ScPdIn2 (Cmcm) / r²SCAN / V/N: 20.5 Å³ per atom
Li3Tc4ON7 (Cmc21), no spin / r2SCANh / computed E$_g$^dir: 1.72 eV / calculated density: 6.10 g/cm3
orthorhombic ordered Mg$_{0.5}$Hg$_{0.5}$Se (Pmn2$_1$) / r2SCAN + spin-orbit coupling (remark: The undoped crystal's own electrons and holes change the coefficient by 10 μV/K or more up to 10¹⁸ per cm³ at 900 K, and the second set's often at heavier doping and lower temperature too. Those values hang on the gap, and on giving electrons and holes the same relaxation time. r2SCAN usually makes a gap too narrow. HSE06 gives these bands a gap of 1.31 eV) / n$_i$(600 K): 4.3e+15 cm^-3 / n$_i$(900 K): 1.4e+17 cm^-3
rhombohedral ordered MgS$_{0.2}$Se$_{0.2}$Te$_{0.6}$ (R3m), uniaxially strained by -0.8% along [0001] / LDA / V/N: 29.2 Å³ per atom
tetragonal LaPt$_5$Al$_2$ (I4/mmm) / optB88-vdW (remark: doubtful: it includes the strain energy of another functional's geometry) / ΔE$_f$: -1.02 eV per atom
La4Mg7Si6 (C2/m) / r²SCAN / elastic modulus c$_{46}$: -4.4 GPa
cubic CuV$_2$O$_4$ (Fd-3m) / r²SCAN (remark: not the ground state) / magnetic moment: 0.43 μB per atom
film of TaSi$_2$(10-10) [P6$_4$22] on MnSb(10-10) [P6$_3$/mmc] / r2SCAN+rVV10 / interface separation energy: 2.03 J m⁻² / shortest film–substrate distance: 2.46 angstrom / work function of the film minus that of the substrate: -0.89 eV